Calculated properties

| compound | symmetry | case | theory | phonon frequency below which 50% of the heat is carried for a grain size of 100 nm [1/cm] | phonon frequency below which 90% of the heat is carried for a grain size of 100 nm [1/cm] |
|---|---|---|---|---|---|
| Al₂Ca₅Si₂N₈ | Pbcn, no. 60 | at 600 K | r²SCAN | 85 | 433 |
| Ba5(AsO4)3Cl | P63/m | at 300 K | r²SCAN | 36 | 117 |
| Ge₂B₂O₅ | P1, no. 1 | at 600 K | r²SCAN | 49 | 253 |
| SnZnBa₂S₅ | Cmc2₁, no. 36 | at 300 K | r2SCAN+rVV10 | 43 | 108 |